Computed values

Zr2Ta3Ge4 (space group No. 14) | DFT (r2SCAN) | C44: 92.4 GPa | C55: 88.5 GPa | C66: 117 GPa | C15: 9.8 GPa | C25: -0.7 GPa | C35: 4.5 GPa
Cs2Sb2OF10 (space group P2/c) | DFT (r2SCAN) (remark: elastically unstable) | ρ: 4.42 g/cm3